{"compound": "Sr₂NCl", "space_group": "R3̄m", "method": "r²SCAN", "E_hull [meV per atom]": 0.0, "atomisation energy per atom [eV atom⁻¹]": 4.10, "theoretical density [g/cc]": 4.05}
{"compound": "HfTaF₆", "space_group": "Fm3̄m", "method": "GGA-PBEsol", "remark": "doubtful: a missing or small moment may come from starting with too little spin, or none", "lowest optical phonon frequency at Γ (imaginary shown as negative) [cm-1]": 88.40}